DFT results

RbH2AsO3Se (Cm, no. 8); r2SCAN shifted to the HSE06 gap; refractive index at long wavelengths 1.76; electronic permittivity 3.11; refractive index at 589 nm 1.80; birefringence at long wavelengths 0.208; birefringence at 589 nm 0.229; Abbe number 31